- monoclinic Cs$_3$SnF$_5$ (No. 6): DFT-PBEsol share of the other modes' expansion at 300 K that stiffening modes cancel, by PBEsol 4 %